Simulation summary

PdGa5 on AlN(10-10) / r2SCAN with HSE06 band edges (remark: this method failed its lab check) / n-type SBH 2.81 eV / p-type SBH 2.80 eV
Au1 Ca2 Ga1 in P4/mmm, #123, (110) surface, slab thickness = 5.0 Å / PBEsol / E_surf 0.69 J/m^2